Calculated properties

Q: What does r²SCAN give for monoclinic PAsTe3 (P2_1/m, #11)?
A: The unit-cell volume is 291.3 Å³ and the number of formula units Z is 2.

Task: estimate the HSE12s result for monoclinic GaIn5 (C2/m, #12).
Answer: cell volume 304.7 Å³ and number of formula units Z 2

Q: What does r²SCAN give for cubic sodium chloride (Pm-3m, #221)?
A: The cell volume is 162.2 Å³, the number of formula units Z is 3 and the volume per atom is 27.03 Å³.

Task: estimate the r²SCAN result for hexagonal SnCuBa (P6_3/mmc, #194).
Answer: conventional cell volume (Z = 2) 181.1 Å³ and volume per atom 30.19 Å³

Task: estimate the PET-OMat-S (machine-learned potential) result for tetragonal Zn3LiZr4 (P4/mmm, #123).
Answer: volume of the conventional unit cell (Z = 1) 149.2 Å³ and volume per atom 18.65 Å³

Task: estimate the rVV10 result for monoclinic AlB2N2Sb (Cm, #8).
Answer: cell volume V 194.7 Å³ and number of atoms in the cell 12

Q: What does rev-vdW-DF2 give for rhombohedral Sc2SnTe4 (R-3m, #166)?
A: The conventional cell volume (hexagonal axes, 21 atoms) is 673.3 Å³.

Task: estimate the PBEsol result for tetragonal AlZnFe2 (P4/mmm, #123).
Answer: volume of the unit cell 48.37 Å³ and number of atoms in the cell 4